First-principles data

## La2ZnIrO6 (space group P21/c), at 7.5 GPa
optB88-vdW results
calculated band gap Eg: 0.0 eV

## Li₂SiO₃ (space group Cmc2₁), +1.2% strain applied along the [010] axis
PBEsol results
calculated band gap Eg: 5.1 eV

## MgNi₂Ga (space group P4/mmm)
HISS results
remark: doubtful: it relaxed to a cell whose proportions differ from the given one's by over 8%
calculated band gap Eg: 0.0 eV

## CH₄N₂Se (space group P-42₁m)
rVV10 results
calculated band gap Eg: 3.1 eV

## HoOF (space group R-3m)
DD-r²SCANH results
remark: 4f levels left out
calculated band gap Eg: 8.3 eV

## Bi2Te3 (space group R-3m)
evGW0 results
calculated band gap Eg: 1.2 eV
lab value: band gap = 0.13 eV (trigonal)

## CaPb₇Ti₈O₂₄ (space group Pm-3m)
HSE06 results
calculated band gap Eg: 2.7 eV

## Pb₅SnS₆ (space group C2/m)
HSE06 results
calculated band gap Eg: 0.5 eV